{"formula": "monoclinic S3SeSnTi", "sg": "#6", "case": "2D form, 1 layer thick", "xc": "HSE06+D3", "energy of cleavage [J m⁻²]": 0.23}
{"formula": "V2Te3", "sg": "C2/m", "case": "sheet, 1 layer", "xc": "rVV10", "energy of cleavage [J m⁻²]": 0.44}
{"formula": "Hf4ZrSe8Te2", "sg": "Cm", "case": "sheet, 1 layer", "xc": "r2SCAN+D3(BJ)", "energy of cleavage [J m⁻²]": 0.33}
{"formula": "monoclinic At3In", "sg": "#12", "case": "2D form, 1 layer thick", "xc": "HSE06+D3", "energy of cleavage [J m⁻²]": 0.14}
{"formula": "HfSTe", "sg": "P2/m", "case": "sheet, 2 layers", "xc": "r2SCAN+D3(BJ)", "energy of cleavage [J m⁻²]": 0.35}
{"formula": "monoclinic Hf2S4Se2Ta", "sg": "#12", "case": "2D form, 1 layer thick", "xc": "rVV10", "energy of cleavage [J m⁻²]": 0.39}
{"formula": "hexagonal ditungsten trinitride", "case": "2D form, 2-layer stack", "xc": "rVV10", "energy of cleavage [J m⁻²]": 0.63}
{"formula": "rhombohedral BSe2Ta2", "sg": "#166", "case": "2D form, 1 layer thick", "xc": "rVV10", "energy of cleavage [J m⁻²]": 0.50}
{"formula": "orthorhombic AsSbTe3", "sg": "#62", "case": "2D form, 1 layer thick", "xc": "rVV10", "energy of cleavage [J m⁻²]": 0.46}
{"formula": "monoclinic Br3Pd", "sg": "#12", "case": "2D form, 3-layer stack", "xc": "optB88-vdW", "remark": "doubtful: the cells may differ in a second way, such as a distortion that only some of them made, so their differences needn't come from the stated change", "energy of cleavage [J m⁻²]": 0.37}
{"formula": "rhombohedral Cl2HLa", "sg": "#160", "case": "2D form, 2-layer stack", "xc": "PET-OMAD-S+D3(BJ) (machine-learned potential)", "energy of cleavage [J m⁻²]": 0.35}
{"formula": "monoclinic ordered SnS1.5Se0.5", "sg": "#8", "case": "2D form, 1 layer thick", "xc": "r2SCAN+D3(BJ)", "energy of cleavage [J m⁻²]": 0.28}
{"formula": "Nb2Mo3Se10", "sg": "Cm", "case": "sheet, 1 layer", "xc": "rVV10", "energy of cleavage [J m⁻²]": 0.49}
{"formula": "monoclinic PtS6Ta2", "sg": "#12", "case": "2D form, 1 layer thick", "xc": "rev-vdW-DF2", "energy of cleavage [J m⁻²]": 0.45}
{"formula": "rhombohedral CI2Y2", "sg": "#166", "case": "2D form, 2-layer stack", "xc": "HSE06+D3", "energy of cleavage [J m⁻²]": 0.19}
{"formula": "orthorhombic ordered SnSe1.5Te0.5", "sg": "#31", "case": "2D form, 1 layer thick", "xc": "r2SCAN+D3(BJ)", "energy of cleavage [J m⁻²]": 0.30}
{"formula": "monoclinic CdFO2Sb", "sg": "#11", "case": "2D form, 2-layer stack", "xc": "r2SCAN+D4", "energy of cleavage [J m⁻²]": 1.20}
{"formula": "NbMo3S4Se4", "sg": "Cm", "case": "sheet, 2 layers", "xc": "rVV10", "energy of cleavage [J m⁻²]": 0.49}
{"formula": "monoclinic PtS2Se2Ta", "sg": "#8", "case": "2D form, 4-layer stack", "xc": "rVV10", "energy of cleavage [J m⁻²]": 0.50}
{"formula": "orthorhombic thallium(I) bromide", "sg": "#63", "case": "2D form, 4-layer stack", "xc": "r2SCAN+rVV10", "energy of cleavage [J m⁻²]": 0.39}
{"formula": "triclinic GaS2", "sg": "#2", "case": "2D form, 1 layer thick", "xc": "HSE06+D3", "energy of cleavage [J m⁻²]": 0.19}
{"formula": "monoclinic HfSe2TaTe2", "sg": "#8", "case": "2D form, 3-layer stack", "xc": "r2SCAN+D3(BJ)", "energy of cleavage [J m⁻²]": 0.44}
{"formula": "monoclinic MoS4Ta", "sg": "#7", "case": "2D form, 1 layer thick", "xc": "rVV10", "energy of cleavage [J m⁻²]": 0.48}
{"formula": "monoclinic S2Se4Sn2Zr", "sg": "#12", "case": "2D form, 2-layer stack", "xc": "r2SCAN+D3(BJ)", "energy of cleavage [J m⁻²]": 0.31}
{"formula": "monoclinic Pt2S2Se4Zr", "sg": "#8", "case": "2D form, 2-layer stack", "xc": "PET-MAD-S 1.6+D3(BJ) (machine-learned potential)", "energy of cleavage [J m⁻²]": 0.45}
{"formula": "Hf3ZrS8", "sg": "R-3m", "case": "sheet, 1 layer", "xc": "r2SCAN+D3(BJ)", "energy of cleavage [J m⁻²]": 0.30}
{"formula": "trigonal AlClS", "sg": "#156", "case": "2D form, 2-layer stack", "xc": "PET-MAD-S 1.6+D3(BJ) (machine-learned potential)", "energy of cleavage [J m⁻²]": 0.37}
{"formula": "OsOCl2", "sg": "Immm", "case": "sheet, 2 layers", "xc": "rVV10", "energy of cleavage [J m⁻²]": 0.38}
{"formula": "ZrSeTe", "sg": "C2/m", "case": "sheet, 2 layers", "xc": "r2SCAN+D3(BJ)", "energy of cleavage [J m⁻²]": 0.36}
{"formula": "monoclinic vanadium(III) chloride", "sg": "#12", "case": "2D form, 2-layer stack", "xc": "r2SCAN+D3(BJ)", "remark": "doubtful: this method may have relaxed the cell to another structure than the given one", "energy of cleavage [J m⁻²]": 0.23}
{"formula": "Bi2Sb2STe5", "sg": "Cm", "case": "sheet, 2 layers", "xc": "r2SCAN+D3(BJ)", "energy of cleavage [J m⁻²]": 0.32}
{"formula": "orthorhombic BiNiZr", "sg": "#63", "case": "2D form, 2-layer stack", "xc": "r2SCAN+D3(BJ)", "remark": "doubtful", "energy of cleavage [J m⁻²]": 0.67}